Simulation summary

- Ti2Ru (space group I4/mmm, #139): r2SCAN NN Ti–Ru separation 2.64 angstrom
- Nb5Pt4Zn (space group P4/mmm, #123): r2SCAN NN Nb–Zn separation 2.80 angstrom, nearest-neighbour Nb–Nb distance 2.81 angstrom, nearest-neighbour Pt–Pt distance 2.81 angstrom
- ordered Hf0.5Zr0.5C (space group P4/mmm, #123): r2SCAN NN Hf–C separation 2.34 angstrom, NN Zr–C separation 2.34 angstrom
- CsBiCuBr6 (space group P1, #1): r2SCAN+U+rVV10 NN Cu–Br separation 2.43 angstrom, NN Bi–Br separation 2.72 angstrom, NN Cs–Br separation 3.72 angstrom
- Na3Sm3HfS8 (space group R-3m): r2SCAN NN Hf–S separation 2.58 angstrom, NN Sm–S separation 2.78 angstrom, NN Na–S separation 2.91 angstrom
- ZnMnTiS4 (space group Imma, #74): r2SCAN NN Zn–S separation 2.31 angstrom, NN Ti–S separation 2.44 angstrom, NN Mn–S separation 2.46 angstrom
- CaCu3Mn3RuO12 (space group R-3, #148): r2SCAN+U NN Mn–O separation 1.92 angstrom, NN Cu–O separation 1.93 angstrom, NN Ru–O separation 1.95 angstrom, NN Ca–O separation 2.57 angstrom
- C13H12Br2N4OZn (space group P-1, #2): r2SCAN+rVV10 NN Zn–Br separation 2.40 angstrom
- Y6RhZn5 (space group Cmmm): r2SCAN NN Y–Rh separation 2.99 angstrom, NN Y–Zn separation 3.02 angstrom
- SrAg2F6 (space group P21/m): r2SCAN NN Ag–F separation 2.05 angstrom, NN Sr–F separation 2.39 angstrom
- Ta6NbW3 (space group P21/m): r2SCAN NN Ta–W separation 2.77 angstrom, NN Ta–Nb separation 2.83 angstrom, nearest-neighbour Ta–Ta distance 2.83 angstrom
- Li3Sc2PuTe6 (space group C2/m): r2SCAN+rVV10 NN Li–Te separation 2.91 angstrom, NN Sc–Te separation 2.94 angstrom, NN Pu–Te separation 3.10 angstrom
- Cs2Li2TiO4 (space group P-1, #2): r2SCAN NN Ti–O separation 1.79 angstrom, NN Li–O separation 1.88 angstrom, NN Cs–O separation 2.93 angstrom
- Ag2MnO2(PO4) (space group C2/m, #12): r2SCAN+U NN P–O separation 1.54 angstrom, NN Mn–O separation 1.81 angstrom, NN Ag–O separation 2.18 angstrom
- MnCo4Sn6 (space group Cm, #8): r2SCAN NN Co–Sn separation 2.47 angstrom, NN Mn–Co separation 2.79 angstrom
- Sr2CrMoO6 (space group C2/m, #12): r2SCAN+U NN Mo–O separation 1.90 angstrom, NN Cr–O separation 1.96 angstrom, NN Sr–O separation 2.62 angstrom
- Rb4RuH6 (space group R-3c): r2SCAN NN Ru–H separation 1.77 angstrom, NN Rb–H separation 2.79 angstrom
- KAg2SnF8 (space group P2/m, #10): r2SCAN NN Sn–F separation 1.97 angstrom, NN Ag–F separation 2.19 angstrom, NN K–F separation 2.60 angstrom
- BaSrZn2 (space group P4/mmm): r2SCAN NN Ba–Zn separation 3.45 angstrom, NN Sr–Zn separation 3.45 angstrom
- NbVB4 (space group Immm, #71): r2SCAN nearest-neighbour B–B distance 1.76 angstrom, NN Nb–B separation 2.37 angstrom, NN V–B separation 2.37 angstrom
- BaPdInSn2 (space group I4mm, #107): r2SCAN NN Pd–In separation 2.68 angstrom, NN Pd–Sn separation 2.70 angstrom, NN Ba–In separation 3.61 angstrom
- PuF4 (space group Fmmm, #69): r2SCAN+rVV10 NN Pu–F separation 2.17 angstrom
- ZrTi5Ir6 (space group Immm, #71): r2SCAN NN Ti–Ir separation 2.60 angstrom, NN Zr–Ir separation 2.83 angstrom
- Sc3Pt2Ag3 (space group P-62m): r2SCAN NN Sc–Pt separation 2.73 angstrom, nearest-neighbour Ag–Ag distance 2.83 angstrom
- Mg2Al2Se3S2 (space group P-3m1, #164): r2SCAN+rVV10 NN Al–S separation 2.16 angstrom, NN Al–Se separation 2.45 angstrom, NN Mg–S separation 2.56 angstrom, NN Mg–Se separation 2.72 angstrom
- Ag3TeS3Cl (space group R3m, #160): r2SCAN+rVV10 NN Te–S separation 2.38 angstrom, NN Ag–S separation 2.51 angstrom, NN Ag–Cl separation 2.67 angstrom
- La2Pt4GaAl (space group P-3m1, #164): r2SCAN NN Pt–Al separation 2.61 angstrom, NN Pt–Ga separation 2.61 angstrom, NN La–Pt separation 3.12 angstrom
- rock-salt ZnO (space group Fm-3m): r2SCAN NN Zn–O separation 2.13 angstrom
- Na2Li2PtO4 (space group C2/m, #12): r2SCAN NN Li–O separation 1.87 angstrom, NN Pt–O separation 2.06 angstrom, NN Na–O separation 2.39 angstrom
- K2TcOCl5 (space group Pnma, #62): r2SCAN+rVV10 NN Tc–O separation 1.63 angstrom, NN Tc–Cl separation 2.37 angstrom, NN K–Cl separation 3.16 angstrom
- BaAg2Ga2 (space group I4/mmm, #139): r2SCAN nearest-neighbour Ga–Ga distance 2.55 angstrom, NN Ag–Ga separation 2.71 angstrom, NN Ba–Ag separation 3.47 angstrom
- Ni2AlSi (space group P21): r2SCAN NN Ni–Si separation 2.29 angstrom, NN Ni–Al separation 2.41 angstrom